Cs(NH3)2Cl (C2/c, No. 15) was studied in r2SCAN+rVV10, where its exfoliation energy without layer relaxation equals 23.0 meV Å⁻², its stacking period per layer in the parent crystal equals 6.32 angstrom and its d_min (interlayer, atom to atom) equals 2.33 angstrom.